Q: What does r²SCAN give for BaPt2In2 [#139]?
A: The formation energy per atom is -0.79 eV/atom.

Q: What does rVV10 give for monoclinic TaNi3?
A: The formation energy per atom is -0.36 eV/atom.

Q: What does r²SCAN+U give for CaCr2(PO4)2 [P-1]?
A: The formation energy per atom is -2.60 eV/atom.

Task: estimate the r²SCAN result for Zn2BeO3 [#44].
Answer: formation energy per atom -2.02 eV/atom